Calculated properties

| Formula | Symmetry | Functional | Result |
|---|---|---|---|
| Ti5Ir4Pt | P4/mmm | r²SCAN | DOS at E_F 0.82 per eV per atom |
| CuGaSn | P4/nmm | PBEsol | formation enthalpy 0.0 eV/atom |